First-principles data

crystal & space group & theory & result \\
\hline
trigonal MnAs2O6 & P-31m, no. 162 & r2SCAN+U & 1D u_rms(Mn) at 0 K 0.045 angstrom; 1D u_rms(As) at 0 K 0.032 angstrom; 1D u_rms(O) at 0 K 0.051 angstrom \\
hexagonal Zr5Ga3 & P6_3/mcm, no. 193 & r2SCAN meta-GGA & 1D u_rms(Zr) at 0 K 0.039 angstrom; 1D u_rms(Ga) at 0 K 0.042 angstrom \\